* bytízite (Cu3SbSe3): B3LYP conventional cell volume 647.6 Å³, number of formula units Z 4, volume per atom 23.13 Å³
* Mo3ZrN4 (#187): optB88-vdW conventional cell volume (Z = 1) 85.14 Å³, volume per atom 10.64 Å³
* low-temperature orthorhombic La2NiO4: PBEsol (remark: doubtful: it relaxed to a cell whose proportions differ from the given one's by over 8%) conventional cell volume (28 atoms) 362.4 Å³
* Sb2Te2SeS (#2): LDA conventional cell volume 331.7 Å³, number of formula units Z 2, volume per atom 27.64 Å³